Calculated properties

Q: What does r²SCAN with spin-orbit coupling, self-consistent give for LaMn2PN (Cmcm, No. 63)?
A: The MCA constant K from self-consistent r2SCAN calculations is 0.32 MJ/m³ and the MAE per magnetic atom (r2SCAN, self-consistent) is 0.078 meV.

Task: estimate the r²SCAN with spin-orbit coupling, self-consistent result for ordered Fe3Sn0.5Ge0.5 (P4/mmm, No. 123).
Answer: MCA constant K from self-consistent r2SCAN calculations 1.19 MJ/m³ and MAE per magnetic atom (r2SCAN, self-consistent) 0.130 meV